When Ba2Ag2Zn3 [C2/m, monoclinic] is calculated with r²SCAN, the shear modulus G is 14.2 GPa, the E is 37.7 GPa, the Poisson's ratio (μ) is 0.33, the D_calc is 5.96 g cm⁻³, the modulus of hydrostatic compression is 36.3 GPa and the universal elastic anisotropy (A_U) is 0.75.

We ran r²SCAN on Cs2TlRuF6 [Fm-3m, cubic] (remark: the magnetic order is undecided) and found that its net spin moment is 0.10 μB per atom.

When NaFeO2 [Pna21] is calculated with vdW-DF3-opt2, the formation energy is -1.65 eV atom⁻¹. Measurements on it find a formation enthalpy of -698.3 kJ/mol (orthorhombic, 298 K).

When Y4AgTe3 [Cmmm, orthorhombic] is calculated with r2SCAN+rVV10, the C11 is 99.0 GPa, the C12 is 23.3 GPa, the C13 is 71.3 GPa, the C22 is 144 GPa, the C23 is 16.6 GPa and the C33 is 105 GPa.

We ran HSE on Al on Si's site in BaRh2Si9 [C2/c] (site 8f at 0.13 0.46 0.39) and found that its acceptor ionization energy (0/-1) is 0.00 eV and its E_c − ε(0/-1) is 0.34 eV.

We ran HSE on LuP5O14 [C2/c, monoclinic] and found that its calculated minimum direct band gap is 7.55 eV and its calculated band gap in the presence of spin-orbit coupling is 7.46 eV.

We ran r2SCAN with spin–orbit coupling on BaMgSi [P4/nmm, tetragonal] (remark: The undoped crystal's own electrons and holes change the coefficient by 10 μV/K or more up to 10²⁰ per cm³ at 300 K, up to 10²⁰ at 600 K and up to 10²¹ at 900 K, and the second set's often at heavier doping and lower temperature too. Those values hang on the overlap, and on giving electrons and holes the same relaxation time. r2SCAN can close a real gap. HSE06 gives these bands no gap) and found that its thermopower S (undoped, a direction, 300 K) is 15 μV/K, its thermopower S (undoped, a direction, 600 K) is 25 μV/K, its thermopower S (undoped, a direction, 900 K) is 31 μV/K, its intrinsic Seebeck coefficient along the c axis at 300 K is -12 μV/K, its intrinsic Seebeck coefficient along the c axis at 600 K is -24 μV/K and its intrinsic Seebeck coefficient along the c axis at 900 K is -39 μV/K.

We ran r²SCAN on Ta3Sb2S6 [P63/mcm, hexagonal] and found that its wavelength of the dip in R(λ) is 480 nm and its R at the reflectance dip is 33 %.